First-principles data

Compound & Space group & Functional & Result \\
\hline
Ag-Au-Zn compound AgAu₂Zn & Imm2, no. 44 & DFT-r2SCAN & unscreened Drude ħω_p 8.38 eV; lowest principal unscreened plasma frequency 7.84 eV; −ε1/ε2 at 633 nm 3.4; solar absorptivity of the opaque material 18 %; VLT (10 nm film) 49 %; hyperbolic bandwidth 0.00 eV \\
Sc-Mg-Ag compound Sc₂Mg₈Ag & P4/mmm, no. 123 & DFT-r2SCAN & unscreened Drude ħω_p 4.04 eV; lowest principal unscreened plasma frequency 3.74 eV; ħω of the lowest plasmon 10.81 eV; −ε1/ε2 at 633 nm 0.36; solar absorptivity of the opaque material 35 %; VLT (10 nm film) 25 % \\
YScSbTe & R3m, no. 160 & r2SCAN+rVV10 & unscreened Drude ħω_p 2.52 eV; lowest principal unscreened plasma frequency 1.73 eV; ħω of the lowest plasmon 15.68 eV; interband absorption onset energy 0.39 eV; solar absorptivity of the opaque material 62 %; VLT (10 nm film) 39 % \\
ZrTi₃In₂N₂ (zirconium titanium indium nitride) & P3m1, no. 156 & DFT-r2SCAN & unscreened Drude ħω_p 3.00 eV; lowest principal unscreened plasma frequency 2.27 eV; ħω of the lowest plasmon 14.37 eV; solar absorptivity of the opaque material 45 %; VLT (10 nm film) 23 %; hyperbolic bandwidth 0.00 eV \\
Ca-La-Cu compound CaLaCu₃ & Cmcm, no. 63 & DFT-r2SCAN & unscreened Drude ħω_p 3.98 eV; lowest principal unscreened plasma frequency 3.52 eV; ħω of the lowest plasmon 11.16 eV; −ε1/ε2 at 633 nm 1.2; solar absorptivity of the opaque material 32 %; VLT (10 nm film) 46 % \\
LaZrZn2 & P4/mmm & DFT-r2SCAN & unscreened Drude ħω_p 3.55 eV; lowest principal unscreened plasma frequency 2.63 eV; ħω of the lowest plasmon 12.85 eV; −ε1/ε2 at 633 nm 0.01; solar absorptivity of the opaque material 41 %; VLT (10 nm film) 22 % \\
Pt₄SnSi (platinum tin silicide) & R3̄m, no. 166 & DFT-r2SCAN & unscreened Drude ħω_p 6.18 eV; lowest principal unscreened plasma frequency 5.85 eV; ħω of the lowest plasmon 19.34 eV; −ε1/ε2 at 633 nm 0.42; solar absorptivity of the opaque material 36 %; VLT (10 nm film) 23 % \\
Ni-Pt-Al compound NiPtAl & I4mm, no. 107 & DFT-r2SCAN & unscreened Drude ħω_p 5.82 eV; lowest principal unscreened plasma frequency 5.75 eV; ħω of the lowest plasmon 20.30 eV; −ε1/ε2 at 633 nm 0.35; solar absorptivity of the opaque material 37 %; VLT (10 nm film) 36 % \\
Rh-Au-Sn compound RhAu₂Sn₄ & C2/m, no. 12 & DFT-r2SCAN & unscreened Drude ħω_p 5.39 eV; lowest principal unscreened plasma frequency 4.30 eV; ħω of the lowest plasmon 13.42 eV; −ε1/ε2 at 633 nm 0.18; solar absorptivity of the opaque material 33 %; VLT (10 nm film) 18 % \\
Ir-Cu-Ga compound Ir₂CuGa & Fm3̄m, no. 225 & DFT-r2SCAN & unscreened Drude ħω_p 6.44 eV; ħω of the lowest plasmon 20.48 eV; solar absorptivity of the opaque material 38 %; VLT (10 nm film) 29 %; avg. Im ε_inter for λ from 800 to 2500 nm 26 \\
SrPt₅As₂ (strontium platinum arsenide) & Immm, no. 71 & DFT-r2SCAN & unscreened Drude ħω_p 3.11 eV; lowest principal unscreened plasma frequency 2.92 eV; ħω of the lowest plasmon 13.72 eV; solar absorptivity of the opaque material 46 %; VLT (10 nm film) 29 %; hyperbolic bandwidth 0.00 eV \\
Mn-Al compound Mn₅Al & Cmmm, no. 65 & DFT-r2SCAN & unscreened Drude ħω_p 3.72 eV; lowest principal unscreened plasma frequency 3.51 eV; ħω of the lowest plasmon 16.38 eV; −ε1/ε2 at 633 nm 0.02; solar absorptivity of the opaque material 43 %; VLT (10 nm film) 25 % \\
La₂Ir₁₂P₇ (lanthanum iridium phosphide) & P6̄, no. 174 & DFT-r2SCAN & unscreened Drude ħω_p 1.84 eV; lowest principal unscreened plasma frequency 1.68 eV; solar absorptivity of the opaque material 50 %; VLT (10 nm film) 22 %; hyperbolic bandwidth 0.00 eV; avg. Im ε_inter for λ from 800 to 2500 nm 24 \\
Y-Mg compound Y₃Mg₁₁ & Immm, no. 71 & DFT-r2SCAN & unscreened Drude ħω_p 3.66 eV; lowest principal unscreened plasma frequency 3.49 eV; ħω of the lowest plasmon 11.18 eV; −ε1/ε2 at 633 nm 0.29; solar absorptivity of the opaque material 33 %; VLT (10 nm film) 26 % \\
SmPdSb (samarium palladium antimonide) & P6₃/mmc, no. 194 & DFT-r2SCAN & unscreened Drude ħω_p 1.88 eV; lowest principal unscreened plasma frequency 1.26 eV; ħω of the lowest plasmon 13.58 eV; solar absorptivity of the opaque material 51 %; VLT (10 nm film) 28 %; hyperbolic bandwidth 0.10 eV \\
Sr₂ZnPtO₆ (strontium zinc platinum oxide) & R3̄, no. 148 & DFT-r2SCAN & unscreened Drude ħω_p 1.48 eV; lowest principal unscreened plasma frequency 1.38 eV; solar absorptivity of the opaque material 78 %; VLT (10 nm film) 84 %; hyperbolic bandwidth 0.00 eV; avg. Im ε_inter for λ from 800 to 2500 nm 5.2 \\
WRh3 & Pmmn & DFT-r2SCAN & unscreened Drude ħω_p 4.11 eV; lowest principal unscreened plasma frequency 3.96 eV; ħω of the lowest plasmon 10.30 eV; solar absorptivity of the opaque material 35 %; VLT (10 nm film) 8 %; hyperbolic bandwidth 0.00 eV \\
MgPt6Zn5 & Immm & DFT-r2SCAN & unscreened Drude ħω_p 7.04 eV; lowest principal unscreened plasma frequency 6.15 eV; ħω of the lowest plasmon 16.28 eV; −ε1/ε2 at 633 nm 0.39; solar absorptivity of the opaque material 34 %; VLT (10 nm film) 30 % \\
VAlGe (vanadium aluminum germanide) & P4/nmm, no. 129 & DFT-r2SCAN & unscreened Drude ħω_p 2.76 eV; lowest principal unscreened plasma frequency 1.80 eV; ħω of the lowest plasmon 18.37 eV; solar absorptivity of the opaque material 52 %; VLT (10 nm film) 26 %; hyperbolic bandwidth 0.00 eV \\
Ca5B3N6 & Im-3m & DFT-r2SCAN & unscreened Drude ħω_p 1.94 eV; ħω of the lowest plasmon 1.28 eV; width of the transparency window above the plasmon 0.00 eV; solar absorptivity of the opaque material 78 %; VLT (10 nm film) 90 %; avg. Im ε_inter for λ from 800 to 2500 nm 4.1 \\
iridium monoboride & P6₃/mmc, no. 194 & DFT-r2SCAN & unscreened Drude ħω_p 4.79 eV; lowest principal unscreened plasma frequency 4.58 eV; ħω of the lowest plasmon 23.63 eV; solar absorptivity of the opaque material 48 %; VLT (10 nm film) 28 %; hyperbolic bandwidth 0.00 eV \\
Tm-Ru compound Tm₃Ru & Pnma, no. 62 & DFT-r2SCAN & unscreened Drude ħω_p 1.97 eV; lowest principal unscreened plasma frequency 1.80 eV; ħω of the lowest plasmon 13.12 eV; solar absorptivity of the opaque material 44 %; VLT (10 nm film) 23 %; hyperbolic bandwidth 0.00 eV \\
Sr-In-Al compound SrIn₅Al & P4/mmm, no. 123 & DFT-r2SCAN & unscreened Drude ħω_p 6.33 eV; lowest principal unscreened plasma frequency 6.12 eV; ħω of the lowest plasmon 11.30 eV; −ε1/ε2 at 633 nm 1.2; solar absorptivity of the opaque material 21 %; VLT (10 nm film) 23 % \\
Ti₄ZnC₂ (titanium zinc carbide) & Cmcm, no. 63 & DFT-r2SCAN & unscreened Drude ħω_p 3.13 eV; lowest principal unscreened plasma frequency 2.31 eV; ħω of the lowest plasmon 16.31 eV; solar absorptivity of the opaque material 50 %; VLT (10 nm film) 29 %; hyperbolic bandwidth 0.00 eV \\